{"compound": "cubic PtScC", "space_group": "F-43m, #216", "method": "DFT (r2SCAN)", "density [g/cm³]": 10.14, "energy above competing phases [meV/atom]": 704, "cohesive energy [eV/atom]": 5.95, "states at Fermi level [per eV per atom]": 0.42}
{"compound": "BaLaMnO4", "space_group": "P4/mmm", "method": "DFT (r2SCAN)", "density [g/cm³]": 6.43, "energy above competing phases [meV/atom]": 33, "cohesive energy [eV/atom]": 5.90, "states at Fermi level [per eV per atom]": 0.06}
{"compound": "tetragonal NbCaN2", "space_group": "P4/nmm, #129", "method": "DFT (r2SCAN)", "density [g/cm³]": 4.50, "cohesive energy [eV/atom]": 5.67, "states at Fermi level [per eV per atom]": 0.64}
{"compound": "tetragonal MnCr5B4", "space_group": "P4/m, #83", "system": "spin-paired calculation", "method": "DFT (PBE)", "density [g/cm³]": 6.72, "cohesive energy [eV/atom]": 5.38, "states at Fermi level [per eV per atom]": 0.91}
{"compound": "orthorhombic Pt3NiO6", "space_group": "Cmmm, #65", "method": "r²SCAN+U", "density [g/cm³]": 11.01, "energy above competing phases [meV/atom]": -21}
{"compound": "AgMgScF6", "space_group": "Imma", "method": "DFT (r2SCAN)", "density [g/cm³]": 3.35, "energy above competing phases [meV/atom]": 49, "cohesive energy [eV/atom]": 4.93}
{"compound": "monoclinic Ir2Sr3O9", "space_group": "C2, #5", "method": "DFT (r2SCAN)", "density [g/cm³]": 7.39, "cohesive energy [eV/atom]": 5.12}
{"compound": "orthorhombic iron(II,III) oxide (Fe3O4)", "space_group": "Imma, #74", "method": "r²SCAN+U", "density [g/cm³]": 5.11, "experimental value": "Fe3O4 (Fd-3m): density 5.175 g/cm³ (298 K)"}
{"compound": "orthorhombic AlZnF5", "space_group": "Cmcm, #63", "method": "DFT (r2SCAN)", "density [g/cm³]": 3.90, "cohesive energy [eV/atom]": 4.63}
{"compound": "tetragonal potassium tetraiodoaurate (KAuI4)", "space_group": "I4/mcm, #140", "method": "r²SCAN+rVV10", "density [g/cm³]": 5.13, "energy above competing phases [meV/atom]": 56, "cohesive energy [eV/atom]": 2.32}
{"compound": "trigonal RuPo2", "space_group": "P31m, #157", "method": "r²SCAN+rVV10", "density [g/cm³]": 10.84, "cohesive energy [eV/atom]": 3.91, "states at Fermi level [per eV per atom]": 0.353}
{"compound": "tetragonal ReWV6", "space_group": "P4/mmm, #123", "method": "DFT (r2SCAN)", "density [g/cm³]": 10.27, "cohesive energy [eV/atom]": 5.62, "states at Fermi level [per eV per atom]": 1.17}
{"compound": "CoGe", "space_group": "Pnma", "method": "DFT (r2SCAN)", "density [g/cm³]": 8.37, "energy above competing phases [meV/atom]": -91, "cohesive energy [eV/atom]": 4.41, "experimental value": "CoGe (Ni3Sn4 type, C2/m): density 8.24 g/cm³ (pycnometric)"}
{"compound": "orthorhombic AlTa4Ge", "space_group": "F222, #22", "method": "DFT (PBE)", "density [g/cm³]": 13.30, "energy above competing phases [meV/atom]": 48, "cohesive energy [eV/atom]": 6.86, "states at Fermi level [per eV per atom]": 0.69}
{"compound": "tetragonal rhenium tetrafluoride (ReF4)", "space_group": "I4/mmm, #139", "method": "DFT (r2SCAN)", "density [g/cm³]": 7.07, "energy above competing phases [meV/atom]": 49, "cohesive energy [eV/atom]": 4.36, "experimental value": "ReF4 (phase not stated): density 7.49 g/cm³"}
{"compound": "tetragonal Hf2Cu5Li3S8", "space_group": "I-4m2, #119", "method": "DFT (PBE)", "density [g/cm³]": 4.36, "energy above competing phases [meV/atom]": 18, "cohesive energy [eV/atom]": 4.23}
{"compound": "monoclinic MgCa3N", "space_group": "P21/m, #11", "method": "DFT (r2SCAN)", "density [g/cm³]": 2.02, "energy above competing phases [meV/atom]": 60, "cohesive energy [eV/atom]": 3.08, "states at Fermi level [per eV per atom]": 0.43}
{"compound": "hexagonal Bi2ReZr6", "space_group": "P-62m, #189", "method": "DFT (r2SCAN)", "density [g/cm³]": 9.32, "energy above competing phases [meV/atom]": 0, "cohesive energy [eV/atom]": 5.50, "states at Fermi level [per eV per atom]": 0.77}
{"compound": "trigonal BeK2H4", "space_group": "P-3m1, #164", "method": "DFT (PBE)", "density [g/cm³]": 1.34, "energy above competing phases [meV/atom]": 36, "cohesive energy [eV/atom]": 2.34}
{"compound": "Pt3Sn", "space_group": "I4/mmm", "method": "DFT (PBE)", "density [g/cm³]": 17.40, "cohesive energy [eV/atom]": 5.28, "states at Fermi level [per eV per atom]": 0.64}
{"compound": "trigonal Sr2SeCl2", "space_group": "P-3m1, #164", "method": "DFT (PBE)", "density [g/cm³]": 3.36, "energy above competing phases [meV/atom]": 24, "cohesive energy [eV/atom]": 4.07}
{"compound": "orthorhombic WKRb2O3F3", "space_group": "Fmm2, #42", "method": "DFT (r2SCAN)", "density [g/cm³]": 4.61, "cohesive energy [eV/atom]": 4.82}
{"compound": "monoclinic LiAlTe2O6", "space_group": "P21, #4", "method": "DFT (r2SCAN)", "density [g/cm³]": 4.90, "energy above competing phases [meV/atom]": 20, "cohesive energy [eV/atom]": 4.50}
{"compound": "AgRhSe2", "space_group": "R-3m", "method": "DFT (r2SCAN)", "density [g/cm³]": 7.87, "energy above competing phases [meV/atom]": 84, "cohesive energy [eV/atom]": 3.65}
{"compound": "cubic Mn3Ti3H", "space_group": "Fd-3m, #227", "method": "DFT (r2SCAN)", "density [g/cm³]": 5.63, "cohesive energy [eV/atom]": 3.90, "states at Fermi level [per eV per atom]": 0.80}
{"compound": "orthorhombic Cu2SiTe3", "space_group": "Imm2, #44", "method": "r²SCAN+rVV10", "density [g/cm³]": 5.81, "energy above competing phases [meV/atom]": 21, "cohesive energy [eV/atom]": 3.52, "states at Fermi level [per eV per atom]": 0.12, "experimental value": "Cu2SiTe3 (cubic): density 5.47 g/cm³ (possibly tetragonal)"}
{"compound": "orthorhombic Ga2Zn2Ca3", "space_group": "Immm, #71", "method": "r²SCAN+rVV10", "density [g/cm³]": 3.95, "energy above competing phases [meV/atom]": 18, "cohesive energy [eV/atom]": 2.72, "states at Fermi level [per eV per atom]": 0.49}
{"compound": "rhombohedral MoTi2B6", "space_group": "R-3m, #166", "method": "DFT (PBEsol)", "density [g/cm³]": 5.635, "mean distance to the nearest neighbour [Å]": 1.948, "lattice constant a [Å]": 5.257, "lattice constant c [Å]": 9.474, "mean distance from Mo to its 12 nearest neighbours [Å]": 2.362, "mean distance from Ti to its 12 nearest neighbours [Å]": 2.358}
{"compound": "orthorhombic Pt2PdBa2B2", "space_group": "Cmcm, #63", "method": "DFT (r2SCAN)", "density [g/cm³]": 10.04, "energy above competing phases [meV/atom]": 172, "cohesive energy [eV/atom]": 5.09, "states at Fermi level [per eV per atom]": 0.41}
{"compound": "Mn2TiMoO6", "space_group": "R3", "method": "r²SCAN+U", "density [g/cm³]": 5.24, "energy above competing phases [meV/atom]": 50}
{"compound": "rutile molybdenum dioxide", "space_group": "P42/mnm, #136", "method": "r²SCAN+U+rVV10", "density [g/cm³]": 6.17, "energy above competing phases [meV/atom]": -106, "states at Fermi level [per eV per atom]": 0.10, "experimental value": "MoO2 (monoclinic, P21/c): density 6.34 g/cm³"}
{"compound": "rhombohedral SnCu3S5", "space_group": "R3m, #160", "method": "DFT (r2SCAN)", "density [g/cm³]": 4.61, "energy above competing phases [meV/atom]": 31, "cohesive energy [eV/atom]": 3.66, "states at Fermi level [per eV per atom]": 0.32}